- MgGe3P2 (space group I-4m2): r2SCAN meta-GGA unit cell volume 268.9 Å³, number of formula units Z 2